Computed values

## RbAg2F4 in P21/m
r²SCAN results
unit cell volume: 229.5 Å³
number of atoms in the cell: 14

## Bi$_2$TbO$_4$Cl in P4/mmm
r²SCAN results
volume of the conventional unit cell: 134.6 Å³
number of atoms in the cell: 8